DFT results

| crystal | space group | theory | result |
|---|---|---|---|
| Rh₂CrTi₃ | P4/mmm | DFT-r2SCAN | partial DOS of Ti 3d states at E_F per eV and Ti atom 0.62; partial DOS of Cr 3d states at E_F per eV and Cr atom 0.66; partial DOS of Rh 4d states at E_F per eV and Rh atom 0.46 |
| Sn₅Ca | Immm | DFT-r2SCAN | partial DOS of Ca 3d states at E_F per eV and Ca atom 0.28; partial DOS of Sn 5s states at E_F per eV and Sn atom 0.070; partial DOS of Sn 5p states at E_F per eV and Sn atom 0.35 |
| Zn₂SrGe₂ | I4/mmm | DFT-r2SCAN | partial DOS of Sr 4d states at E_F per eV and Sr atom 0.14; partial DOS of Zn 3d states at E_F per eV and Zn atom 0.008; partial DOS of Ge 4s states at E_F per eV and Ge atom 0.029; partial DOS of Ge 4p states at E_F per eV and Ge atom 0.18 |
| Ga₂Zn₂ZrSc | P-3m1 | DFT-r2SCAN | partial DOS of Sc 3d states at E_F per eV and Sc atom 0.86; partial DOS of Zr 4d states at E_F per eV and Zr atom 0.88; partial DOS of Zn 3d states at E_F per eV and Zn atom 0.014; partial DOS of Ga 4s states at E_F per eV and Ga atom 0.008; partial DOS of Ga 4p states at E_F per eV and Ga atom 0.17 |
| CoNb₄Si | P4/mcc | DFT-r2SCAN | partial DOS of Nb 4d states at E_F per eV and Nb atom 0.95; partial DOS of Co 3d states at E_F per eV and Co atom 0.69; partial DOS of Si 3p states at E_F per eV and Si atom 0.13 |
| ZrNpU₂N₄ | P2/m | DFT-r2SCAN | partial DOS of U 6d states at E_F per eV and U atom 0.20; partial DOS of U 5f states at E_F per eV and U atom 1.06; partial DOS of Np 6d states at E_F per eV and Np atom 0.25; partial DOS of Np 5f states at E_F per eV and Np atom 1.15; partial DOS of Zr 4d states at E_F per eV and Zr atom 0.39; partial DOS of N 2p states at E_F per eV and N atom 0.034 |
| RhW₃Nb₄ | Pmmm | DFT-r2SCAN | partial DOS of Nb 4d states at E_F per eV and Nb atom 0.47; partial DOS of W 5d states at E_F per eV and W atom 0.61; partial DOS of Rh 4d states at E_F per eV and Rh atom 0.65 |
| Pd₆Si₅ | P2₁/m | DFT-r2SCAN | partial DOS of Pd 4d states at E_F per eV and Pd atom 0.12; partial DOS of Si 3p states at E_F per eV and Si atom 0.20 |